Calculated properties

## SiO2 (C2/m)
r²SCAN results
electron effective mass: 0.62 m0
experiment: SiO2 (amorphous): electron mass = 0.5 m_e (film, tunnelling effective mass, thermally grown thin oxide, Fowler-Nordheim tunnelling)

## SrGa₂H₆ (R3m, No. 160)
rVV10 results
electron effective mass: 0.55 m0

## K₃CeNp₂S₆ (C2/m, No. 12)
r2SCAN+rVV10 results
electron effective mass: 0.54 m0

## MgGaAlS₃Se (Cm, No. 8)
GGA-PBEsol results
electron effective mass: 0.29 m0

## NaLiLaScTe₄ (P2/m, No. 10)
r²SCAN results
remark: doubtful
electron effective mass: 0.56 m0

## BiAmO₂Cl₂ (P4mm, No. 99)
r²SCAN results
electron effective mass: 2.20 m0

## BaSr₂CaS₄ (Cmmm, No. 65), under biaxial strain of -3% in the (001) plane, other dimensions fixed
GGA-PBEsol results
remark: doubtful
electron effective mass: 0.39 m0

## BSiSbN₄ (R3, No. 146)
LDA results
electron effective mass: 1.11 m0